Computed values

Ti2GaZn3 [R-3m] by HSE06 hybrid DFT -> energy of formation -0.29 eV per atom
monoclinic RbC₂O₂ [C2/m] by OFR2 (remark: doubtful: it relaxed to a cell whose proportions differ from the given one's by over 8%) -> energy of formation -1.04 eV per atom
TaNb2In [P2/c], 2 + 2 superlattice by HSE06 hybrid DFT -> energy of formation 0.15 eV per atom
monoclinic V₄CSe₅ [C2/m] by r2SCAN meta-GGA -> energy of formation -0.77 eV per atom
LiBaAsF6 [P312] by r2SCAN meta-GGA -> energy of formation -2.99 eV per atom
orthorhombic HfGe [Pnma], treated as non-magnetic by r2SCAN meta-GGA -> energy of formation -0.69 eV per atom
Mg0.875V0.125S [Fm-3m], random alloy by r2SCAN meta-GGA -> energy of formation -1.61 eV per atom
hexagonal CsGdSeS [P-6m2] by r2SCAN+rVV10 -> energy of formation -2.07 eV per atom
tetragonal CaPt₃P [P4/nmm] by r2SCAN meta-GGA -> energy of formation -0.97 eV per atom
orthorhombic La₄Pd₃Ge [Pmm2] by r2SCAN meta-GGA -> energy of formation -0.86 eV per atom
tetragonal Ti₃PtZn₂ [P4mm] by r2SCAN meta-GGA -> energy of formation -0.47 eV per atom
triclinic BaCl₄ [P-1] by r2SCAN+rVV10 -> energy of formation -1.86 eV per atom
Bi2O2Te0.625Se0.375 [I4/mmm], random alloy by r2SCAN meta-GGA (remark: The cell didn't keep the structure that is given, since the atoms of one kind of site moved 0.09 Å together, so its values are those of a distorted form) -> energy of formation -0.98 eV per atom
Ag3AuS2 [Ibam] by DFT (PBEsol) (remark: doubtful: it relaxed to a cell whose proportions differ from the given one's by over 8%) -> energy of formation -0.04 eV per atom
rhombohedral Fe₆MnCo₂ [R-3] by vdW-DF2 (remark: doubtful: it includes the strain energy of another functional's geometry) -> energy of formation 0.11 eV per atom
Nb2W2RuC5 [P3m1] by OFR2 -> energy of formation -0.13 eV per atom
rhombohedral ordered Hg₀.₅Zn₀.₅Te [R3m] by MS-B86bl -> energy of formation -0.31 eV per atom
tetragonal NaPdTl₂F₆ [I4/mmm] by HSE06 hybrid DFT (remark: doubtful: it includes the strain energy of another functional's geometry) -> energy of formation -1.82 eV per atom
Mg2PdO4 [Imma] by r2SCAN meta-GGA -> energy of formation -1.94 eV per atom
orthorhombic TiO(CO₃) [Pnma] by r2SCAN+rVV10 -> energy of formation -2.34 eV per atom
hexagonal LaPdAu₄ [P-6m2] by r2SCAN meta-GGA -> energy of formation -0.57 eV per atom
WTe₀.₁₂₁S₁.₈₇₉ [R3m], disordered solid solution by r2SCAN+rVV10 -> energy of formation -0.86 eV per atom
tetragonal Th₂SbN₂ [I4/mmm] by r2SCAN meta-GGA -> energy of formation -1.75 eV per atom
FeNb2O6 [Pbcn] by r2SCAN+U -> energy of formation -2.72 eV per atom
orthorhombic Sc₂PoS₂ [Immm] by r2SCAN+rVV10 -> energy of formation -1.81 eV per atom
trigonal Ba₃Bi₂FeO₉ [P-3m1] by r2SCAN+U -> energy of formation -2.13 eV per atom
trigonal Rb₂SnSb₂Se₆ [P-3] by r2SCAN+rVV10 -> energy of formation -0.72 eV per atom
orthorhombic CuCrSnS₃ [Pnma] by r2SCAN+rVV10 -> energy of formation -0.62 eV per atom
monoclinic Ti₆InSn [P2₁/m], 2:2 superlattice by MACE-MPA-0 (machine-learned potential) -> energy of formation -0.22 eV per atom
monoclinic CdPb₄Se₃Te₂ [Cm] by DFT-LDA (remark: doubtful: it includes the strain energy of another functional's geometry) -> energy of formation -0.42 eV per atom
tetragonal BaCa₄Mg [P4/mmm] by r2SCAN meta-GGA -> energy of formation 0.00 eV per atom
hexagonal Cs₅CdNi₄F₁₅ [P6₃/mmc] by r2SCAN+U -> energy of formation -2.65 eV per atom